First-principles data

When Cs₂AuF₆ (C2/m) is calculated with DFT (r2SCAN), the Néel temperature T_N is 1.0 K, the mean-field transition temperature T_MF is 1.8 K, the paramagnetic Curie temperature θ_p is -2.6 K, the magnon band width is 1.1 meV, the maximum spin-wave velocity is 0.82 km s⁻¹ and the lowest magnon velocity is 0.19 km s⁻¹.